r2SCAN+rVV10 gives Ba3Bi4 (Cmcm) a Bi–Bi nearest-neighbor distance of 3.21 Å and a closest Ba–Bi contact distance of 3.55 Å. r²SCAN predicts that Ta2Nb3Ru (Cmmm) has a closest Nb–Ru contact distance of 2.75 Å and a closest Ta–Nb contact distance of 2.80 Å. r2SCAN+rVV10 gives orthorhombic Cd(BrO3)2·2H2O (P212121) a closest H–O contact distance of 0.98 Å, a closest Br–O contact distance of 1.66 Å and a closest Cd–O contact distance of 2.30 Å. r²SCAN predicts that monoclinic K2NaNpO4 (potassium sodium neptunium oxide) (P2/m) has a closest Np–O contact distance of 1.98 Å, a closest Na–O contact distance of 2.39 Å and a closest K–O contact distance of 2.64 Å. r²SCAN predicts that hexagonal Mn4AlSnC2 (manganese aluminum tin carbide) (P-6m2) has a closest Mn–C contact distance of 2.00 Å, a closest Mn–Al contact distance of 2.70 Å and a closest Mn–Sn contact distance of 2.89 Å. r2SCAN+rVV10 gives monoclinic C13H9N7O8S2Zn (C2/c) a closest N–H contact distance of 1.02 Å, a closest C–H contact distance of 1.07 Å, a closest C–O contact distance of 1.23 Å, a closest O–N contact distance of 1.23 Å, a closest C–N contact distance of 1.33 Å and a closest C–S contact distance of 1.72 Å. r²SCAN gives orthorhombic intermetallic Ni5Cu3 (Cmmm) a Ni–Ni nearest-neighbor distance of 2.45 Å, a Cu–Cu nearest-neighbor distance of 2.47 Å and a closest Ni–Cu contact distance of 2.47 Å. r²SCAN predicts that rhombohedral Ag3Pd3Se8 (silver palladium selenide) (R-3m) has a closest Pd–Se contact distance of 2.53 Å and a closest Ag–Se contact distance of 2.59 Å.